## Y5W4Mo2O26 (#2)
r2SCAN+U results
energy above competing phases: 52 meV/atom

## HfRhIrAl (I-4m2)
r2SCAN meta-GGA results
absorption of a small sphere in water (400 to 700 nm): 16 μm²/μm³
absorption of a small sphere in water (700 to 1350 nm): 2.8 μm²/μm³

## Ni45Fe31B24 metallic glass (at.%)
r2SCAN meta-GGA results
remark: a learned potential made the glass
density: 7.827 g/cm³
mean coordination: 11.95
mean bond length: 2.399 Å
formation energy: -0.048 eV/atom

## 2H-barium nickelate, (20-21) surface plane, top layer half a layer of Ni, then O
r2SCAN+U results
tensile surface stress averaged over directions: 1.1 N/m